Crystal & Space group & Theory & Unit cell volume [Å³] & Number of formula units Z & Volume per atom [Å³] \\
\hline
Fe2Ni2SiP & Pmc21 & DFT-PBE & 133.2 & 2 & 11.10 \\